Compound  Theory  Remark  Electron barrier [eV]  Hole barrier [eV]
TiSi2/CdS(000-1) Schottky contact  r2SCAN with HSE06 band edges  this method failed a lab check: a barrier's change between two contacts on one III–V crystal; this method failed a lab check: a barrier's change between two nitrides or other such compounds on Si or Ge  0.37  1.80